r²SCANh run on AgLa5S8 (space group #82) finished: unit cell volume (Z = 2) = 665.3 Å³
r²SCAN run on Ag17Pt9Sb (space group #160) finished: volume of the unit cell (hexagonal axes, 81 atoms) = 1345 Å³
AM05 run on As2SiSn (space group #122) finished: unit cell volume = 372.3 Å³, number of atoms in the cell = 16
HSE run on GaBiS4 (space group Cmmm) finished: unit cell volume = 275.0 Å³, number of formula units Z = 2
PET-OMat-S (machine-learned potential) run on Ag3AuGeSb3 (space group #123) finished: unit cell volume (8 atoms) = 185.8 Å³, volume per atom = 23.23 Å³
r²SCAN run on Co2KO4Rb (space group #82) finished: volume of the unit cell (16 atoms) = 244.5 Å³
GGA-PBEsol run on Ba2Ga2O6Sr (space group #12) finished: volume of the unit cell (22 atoms) = 374.8 Å³
r²SCAN run on Heusler Co2FeSn finished: volume of the unit cell (16 atoms) = 211.8 Å³
r²SCAN+U run on Sr3Fe2TcO9 (space group C2/m) finished: cell volume V = 728.4 Å³, number of atoms in the cell = 60, volume per atom = 12.14 Å³
r²SCAN run on Zr3Nb2Ga3C (space group P63/mcm) finished: conventional cell volume = 305.3 Å³, number of formula units Z = 2, volume per atom = 16.96 Å³
HSE run on CaGeHfO7Si (space group #1) finished: volume of the conventional unit cell (Z = 1) = 140.9 Å³
GGA-PBE run on Al3Ga2InN6 (space group #157) finished: cell volume V (12 atoms) = 141.9 Å³, volume per atom = 11.82 Å³
r²SCAN run on Ga4AsSb3 (space group Amm2) finished: unit cell volume = 436.9 Å³, number of atoms in the cell = 16
GGA-PBEsol run on Ca4O5Sn (space group #79) finished: conventional cell volume = 283.6 Å³, number of atoms in the cell = 20
r²SCAN run on CaO6SrTi2 (space group #63) finished: unit cell volume = 462.4 Å³, number of formula units Z = 4
GGA-PBEsol run on CaLaSe2 (space group #123) finished: cell volume (Z = 1) = 105.8 Å³, volume per atom = 26.45 Å³